Simulation summary

Li2MgCl4 (Imma) by r2SCAN+rVV10 → unit cell volume 553.6 Å³, number of atoms in the cell 28
zinc hexafluorostannate (R-3) by HSE06 → unit cell volume (hexagonal axes, 24 atoms) 349.3 Å³
ZrNiSi2 (Cmcm) by r2SCAN → unit cell volume 232.3 Å³, number of formula units Z 4
CsKPtS2 (Imm2) by r2SCAN+rVV10 → unit cell volume (10 atoms) 264.7 Å³
KLiO (Cmce) by r2SCAN+D3(BJ) → unit cell volume (24 atoms) 337.0 Å³
CaO2 (Pna21) by AM05 → unit cell volume (Z = 4) 149.0 Å³, volume per atom 12.42 Å³
Pb2Zn2SeTe3 (P-4m2) by MACE-MPA-0 (machine-learned potential) → unit cell volume 288.0 Å³, number of formula units Z 1
NaLiBa2Bi2 (P-62m) by PBE → unit cell volume (18 atoms) 649.3 Å³, volume per atom 36.07 Å³
TbSc2Ni3Sb3 (Imm2) by r2SCAN → unit cell volume (18 atoms) 351.2 Å³
Cd2Zn4S2Te3Se (C2) by Stillinger-Weber (force field) (remark: doubtful: it relaxed to a cell whose proportions differ from the given one's by over 8%) → unit cell volume (Z = 2) 583.1 Å³
Sn3GeSe4 (Pmn21) by r2SCAN+rVV10 → unit cell volume 422.1 Å³, number of atoms in the cell 16, volume per atom 26.38 Å³
Ru2Ge (Immm) by PBEsol → unit cell volume (Z = 2) 84.89 Å³
Y3InN (Pm-3m) by PBEsol (remark: doubtful: two programs disagree under PBEsol) → unit cell volume 107.8 Å³, number of formula units Z 1
MgAgAs-type LuPtSb by LAK → unit cell volume 283.6 Å³, number of atoms in the cell 12
Ti6FeGa2 (P-62m) by HSE06 → unit cell volume 141.7 Å³, number of formula units Z 1
Y3NiZn2Al3 (P-62m) by r2SCAN → unit cell volume (9 atoms) 175.3 Å³
Cs2K2Mg4Bi3Sb (I4mm) by HSE06 → unit cell volume (24 atoms) 877.2 Å³, volume per atom 36.55 Å³
Zr5Ti3Cd4Au4 (Pm) by PET-OMat-S (machine-learned potential) → unit cell volume 320.8 Å³, number of atoms in the cell 16, volume per atom 20.05 Å³
Cs2GeSe3 (C2/m) by r2SCAN+rVV10 → unit cell volume (Z = 4) 887.0 Å³, volume per atom 36.96 Å³
SnGe (P63mc) by PET-OMat-S (machine-learned potential) → unit cell volume 120.3 Å³, number of formula units Z 2, volume per atom 30.07 Å³
AlInGa4PAs5 (Pmm2) by AM05 → unit cell volume (Z = 1) 278.7 Å³, volume per atom 23.22 Å³
GeICl (P3m1) by r2SCAN+rVV10 → unit cell volume (3 atoms) 90.30 Å³, volume per atom 30.10 Å³
Sc4NiGa12 (Im-3m) by r2SCAN → unit cell volume (Z = 2) 562.0 Å³, volume per atom 16.53 Å³
B2 CaCd (Pm-3m) by revPBE → unit cell volume (2 atoms) 59.28 Å³